DFT results

Calculations on amorphous gallium-arsenic-tellurium (17 at.% Ga, 50 at.% As and 33 at.% Te) with r²SCAN+rVV10 (remark: a learned potential made the glass) yield a phonon heat capacity Cv(100 K) in the harmonic approximation of 0.197 J g⁻¹ K⁻¹, a phonon heat capacity Cv(150 K) in the harmonic approximation of 0.232 J g⁻¹ K⁻¹, a phonon heat capacity Cv(200 K) in the harmonic approximation of 0.248 J g⁻¹ K⁻¹, a phonon heat capacity Cv(250 K) in the harmonic approximation of 0.256 J g⁻¹ K⁻¹, a phonon heat capacity Cv(300 K) in the harmonic approximation of 0.261 J g⁻¹ K⁻¹ and a phonon heat capacity Cv(400 K) in the harmonic approximation of 0.266 J g⁻¹ K⁻¹.

Calculations on a-BC:H (7 at.% B, 74 at.% C and 19 at.% H, 2.886 g/cc) with r²SCAN+rVV10 (remark: a learned potential made the glass; the glass is under strong stress) yield a phonon heat capacity Cv(500 K) in the harmonic approximation of 1.35 J g⁻¹ K⁻¹ and a phonon heat capacity Cv(600 K) in the harmonic approximation of 1.57 J g⁻¹ K⁻¹.

With r²SCAN+rVV10, we obtain for a-Sn₁₃.₄In₁₀.₄Zn₆.₇Zr₆.₇O₆₂.₇ (remark: a learned potential made the glass) a phonon heat capacity Cv(500 K) in the harmonic approximation of 0.464 J g⁻¹ K⁻¹ and a phonon heat capacity Cv(600 K) in the harmonic approximation of 0.478 J g⁻¹ K⁻¹.

Calculations on a-Zn₂₃.₂Sn₁₂.₆Ga₆.₃O₅₇.₉ with r²SCAN+rVV10 (remark: a learned potential made the glass) yield a phonon heat capacity Cv(500 K) in the harmonic approximation of 0.514 J g⁻¹ K⁻¹ and a phonon heat capacity Cv(600 K) in the harmonic approximation of 0.529 J g⁻¹ K⁻¹.